| crystal | space group | theory | wavenumber of the lowest-lying optical phonon at the Brillouin zone centre (negative if imaginary) [cm-1] | average linear thermal expansion coefficient at 300 K [10⁻⁶/K] | α_⊥c(300 K) [10⁻⁶/K] | linear thermal expansion coefficient parallel to the c axis at 300 K [10⁻⁶/K] | heat-capacity-weighted average of the mode Grüneisen parameters at 300 K | C_p at 300 K [J/(mol K)] |
|---|---|---|---|---|---|---|---|---|
| AgGa | P-6m2 | GGA-PBEsol | 81.72 | 23.00 | 23.87 | 21.25 | 2.648 | 51.78 |